| crystal | symmetry | method | result |
|---|---|---|---|
| tetragonal Ba2 Pd3 Sn4 Zn1 | No. 115 | r²SCAN | distance to the convex hull 40 meV atom⁻¹; cohesive energy per atom 3.77 eV per atom; electronic density of states at the Fermi level N(EF) 0.47 per eV per atom; band value of the electronic specific heat coefficient 11.0 mJ/(mol K²); ρ 7.64 g cm⁻³; formation energy per atom including spin-orbit coupling -0.675 eV per atom |
| orthorhombic In1 Mg2 Pd5 | No. 55 | r²SCAN | distance to the convex hull 0.0 meV atom⁻¹; cohesive energy per atom 3.95 eV per atom; electronic density of states at the Fermi level N(EF) 0.21 per eV per atom; band value of the electronic specific heat coefficient 3.92 mJ/(mol K²); ρ 9.13 g cm⁻³ |
| Zr3Pd4In2 | P-3m1 | r²SCAN | distance to the convex hull 68 meV atom⁻¹; cohesive energy per atom 4.92 eV per atom; electronic density of states at the Fermi level N(EF) 0.48 per eV per atom; band value of the electronic specific heat coefficient 10.26 mJ/(mol K²); ρ 9.35 g cm⁻³ |
| hexagonal Mg2 Pd1 Si1 | No. 194 | r²SCAN | distance to the convex hull 39 meV atom⁻¹; cohesive energy per atom 3.49 eV per atom; electronic density of states at the Fermi level N(EF) 0.29 per eV per atom; band value of the electronic specific heat coefficient 2.72 mJ/(mol K²); ρ 4.44 g cm⁻³ |
| orthorhombic Ag1 Au1 N1 Sr4 | No. 63 | r²SCAN | distance to the convex hull 79 meV atom⁻¹; cohesive energy per atom 3.14 eV per atom; electronic density of states at the Fermi level N(EF) 0.44 per eV per atom; band value of the electronic specific heat coefficient 7.35 mJ/(mol K²); ρ 5.28 g cm⁻³; formation energy per atom including spin-orbit coupling -0.530 eV per atom |
| tetragonal La2 Mg1 | No. 139 | r²SCAN | distance to the convex hull 7 meV atom⁻¹; cohesive energy per atom 3.28 eV per atom; electronic density of states at the Fermi level N(EF) 0.69 per eV per atom; band value of the electronic specific heat coefficient 4.86 mJ/(mol K²); ρ 4.93 g cm⁻³ |
| Co2TaGa | P63/mmc | r²SCAN | distance to the convex hull 137 meV atom⁻¹; cohesive energy per atom 5.30 eV per atom; electronic density of states at the Fermi level N(EF) 0.28 per eV per atom; band value of the electronic specific heat coefficient 2.60 mJ/(mol K²); ρ 11.34 g cm⁻³; formation energy per atom including spin-orbit coupling -0.233 eV per atom |
| Y3Pd4Si4 | Immm | r²SCAN | distance to the convex hull 35 meV atom⁻¹; cohesive energy per atom 5.29 eV per atom; electronic density of states at the Fermi level N(EF) 0.56 per eV per atom; band value of the electronic specific heat coefficient 14.6 mJ/(mol K²); ρ 6.82 g cm⁻³ |
| V3S | P42/nbc | r²SCAN | distance to the convex hull 32 meV atom⁻¹; cohesive energy per atom 4.87 eV per atom; electronic density of states at the Fermi level N(EF) 0.63 per eV per atom; band value of the electronic specific heat coefficient 5.92 mJ/(mol K²); ρ 6.17 g cm⁻³ |
| hexagonal Ga3 Ir1 Ti2 | No. 194 | r²SCAN | distance to the convex hull 19 meV atom⁻¹; cohesive energy per atom 4.82 eV per atom; electronic density of states at the Fermi level N(EF) 0.45 per eV per atom; band value of the electronic specific heat coefficient 6.42 mJ/(mol K²); ρ 8.91 g cm⁻³; formation energy per atom including spin-orbit coupling -0.652 eV per atom |
| rhombohedral Hf3 N8 Ti1 Zr3 | No. 166 | r²SCAN | distance to the convex hull 15 meV atom⁻¹; cohesive energy per atom 7.18 eV per atom; electronic density of states at the Fermi level N(EF) 0.25 per eV per atom; band value of the electronic specific heat coefficient 9.0 mJ/(mol K²); ρ 8.88 g cm⁻³; formation energy per atom including spin-orbit coupling -1.898 eV per atom |
| orthorhombic Ir5 La2 Zn5 | No. 47 | r²SCAN | distance to the convex hull 26 meV atom⁻¹; cohesive energy per atom 4.77 eV per atom; electronic density of states at the Fermi level N(EF) 0.57 per eV per atom; band value of the electronic specific heat coefficient 16.2 mJ/(mol K²); ρ 12.51 g cm⁻³; formation energy per atom including spin-orbit coupling -0.532 eV per atom |